r2SCAN gives B2 RuAl (Pm-3m) a unit cell volume (Z = 1) of 26.51 Å³. r2SCAN predicts that KBaSb (P63/mmc) has a conventional cell volume (6 atoms) of 234.6 Å³. r2SCAN gives LaPdSn (P-62m) a cell volume V (Z = 3) of 216.4 Å³. HSE06 predicts that CoWTi2 (No. 65) has a volume of the conventional unit cell (8 atoms) of 119.0 Å³. PBE predicts that CsRbNaScF6 (P4/nmm) has a unit cell volume (20 atoms) of 349.1 Å³ and a volume per atom of 17.45 Å³. r2SCAN predicts that CrKSbO6 (No. 11) has a volume of the unit cell of 303.5 Å³ and a number of formula units Z of 2. LDA+U predicts that NiFeF4 (No. 65) (remark: doubtful: the cell isn't fully relaxed) has a unit cell volume of 129.4 Å³, a number of atoms in the cell of 12 and a volume per atom of 10.78 Å³. r2SCAN predicts that Pt5Sc (No. 12) has a unit cell volume (12 atoms) of 188.2 Å³. r2SCAN predicts that HfCuCsS3 (No. 63) has a volume of the conventional unit cell of 571.4 Å³ and a number of formula units Z of 4. vdW-DF2 predicts that Al4AgCuNi6 (No. 139) has a volume of the unit cell of 320.6 Å³ and a number of atoms in the cell of 24. r2SCAN predicts that Ga2Cu2CaSr (No. 164) has a unit cell volume of 132.0 Å³, a number of atoms in the cell of 6 and a volume per atom of 22.00 Å³. PBEsol predicts that Hf2GeSiO8 (No. 115) has a volume of the unit cell of 288.3 Å³, a number of formula units Z of 1 and a volume per atom of 24.03 Å³. rMS-RPBEl predicts that Cd2CoMn (No. 123) has a volume of the conventional unit cell of 66.48 Å³ and a number of atoms in the cell of 4. r2SCAN gives Sn3Ag5PtLi3 (No. 156) a cell volume V (12 atoms) of 211.3 Å³. r2SCAN predicts that PdSbAs2 (No. 12) has a conventional cell volume (Z = 2) of 167.2 Å³. PBEsol predicts that Nb2MoZrN4 (No. 187) has a unit cell volume (Z = 1) of 84.54 Å³.